Computed values

Compound; Symmetry; Theory; Result
scandium orthoaluminate; R3c, No. 161; MACE-MPA-0 (machine-learned potential); unit cell volume (hexagonal axes, 30 atoms) 300.6 Å³
Zr3TiN4; Pm-3m, No. 221; SevenNet-0 (machine-learned potential); "unit cell volume 94.14 Å³; number of formula units Z 1"